DFT results

[r²SCAN+rVV10] MgCdSn2P4 [#82]: percent change in lattice parameter a per 1% change in volume = 0.33, percent change in lattice parameter c per 1% change in volume = 0.33
[r2SCAN meta-GGA] Y2InSbO7 [#74]: percent change in lattice parameter a per 1% change in volume = 0.39, relative change in lattice constant b (%) for a volume expansion of 1% = 0.27, percent change in lattice parameter c per 1% change in volume = 0.34
[r2SCAN meta-GGA] ZrCuSn2 [P4/nmm]: percent change in lattice parameter a per 1% change in volume = 0.30, percent change in lattice parameter c per 1% change in volume = 0.40
[r²SCAN+rVV10] CuBe2GaTe4 [#121]: percent change in lattice parameter a per 1% change in volume = 0.34, percent change in lattice parameter c per 1% change in volume = 0.32
[r2SCAN meta-GGA] Bi2O2S [#139]: percent change in lattice parameter a per 1% change in volume = 0.27, percent change in lattice parameter c per 1% change in volume = 0.45
[r2SCAN meta-GGA] AgCuHgSnS4 [#82]: percent change in lattice parameter a per 1% change in volume = 0.30, percent change in lattice parameter c per 1% change in volume = 0.39
[r²SCAN+rVV10] CuCd2GaSe4 [I-42m]: percent change in lattice parameter a per 1% change in volume = 0.37, percent change in lattice parameter c per 1% change in volume = 0.26
[r2SCAN meta-GGA] Co2C [#58]: percent change in lattice parameter a per 1% change in volume = 0.30, relative change in lattice constant b (%) for a volume expansion of 1% = 0.42, percent change in lattice parameter c per 1% change in volume = 0.28